At the HSE06 level, GaB$_2$NSb$_2$ (P3m1) (remark: without LO-TO splitting) shows an ω$_{max}$(Γ) of 881 cm⁻¹. According to PBEsol, ZnHfN2 (P3m1) (remark: without LO-TO splitting) has an ω$_{max}$(Γ) of 696 cm⁻¹. According to Stillinger-Weber (force field), Hg$_4$ZnSe$_2$Te$_3$ (Imm2) (+4.5% shear strain between [001] and [010]) (remark: without LO-TO splitting) has an ω$_{max}$(Γ) of 288 cm⁻¹. According to HSE06, PtGe$_2$ (Fm$\bar{3}$m) (remark: without LO-TO splitting) has an ω$_{max}$(Γ) of 177 cm⁻¹.